With r2SCAN+rVV10, we obtain for Sn3Se2S (space group P-3m1) a solar absorptance of an opaque sample of 43 %, a daylight transmission at 10 nm thickness of 11 %, an energy width ΔE of the hyperbolic window of 0.00 eV and an average imaginary part of the interband relative permittivity (800–2500 nm) of 20.
With r2SCAN+rVV10, we obtain for KLiAg2Cl6 (space group P1) a solar absorptance of an opaque sample of 70 %, a daylight transmission at 10 nm thickness of 80 %, an energy width ΔE of the hyperbolic window of 0.60 eV and an average imaginary part of the interband relative permittivity (800–2500 nm) of 6.9.
With r2SCAN, we obtain for NiAlON (space group P4/nmm) a solar absorptance of an opaque sample of 67 %, a daylight transmission at 10 nm thickness of 41 %, an energy width ΔE of the hyperbolic window of 0.25 eV and an average imaginary part of the interband relative permittivity (800–2500 nm) of 7.5.
Calculations on half-Heusler ErPtBi with r2SCAN yield a solar absorptance of an opaque sample of 54 %, a daylight transmission at 10 nm thickness of 21 % and an average imaginary part of the interband relative permittivity (800–2500 nm) of 11.
Calculations on MnS2 (manganese disulphide) (space group Fd-3m) with r2SCAN yield a solar absorptance of an opaque sample of 56 %, a daylight transmission at 10 nm thickness of 31 % and an average imaginary part of the interband relative permittivity (800–2500 nm) of 7.5.
With r2SCAN, we obtain for SrZnP2 (space group Pnma) a solar absorptance of an opaque sample of 68 %, a daylight transmission at 10 nm thickness of 54 %, an energy width ΔE of the hyperbolic window of 0.00 eV and an average imaginary part of the interband relative permittivity (800–2500 nm) of 5.8.
With r2SCAN, we obtain for CoAsTe (space group P2_1/c) a solar absorptance of an opaque sample of 49 %, a daylight transmission at 10 nm thickness of 16 %, an energy width ΔE of the hyperbolic window of 0.00 eV and an average imaginary part of the interband relative permittivity (800–2500 nm) of 9.5.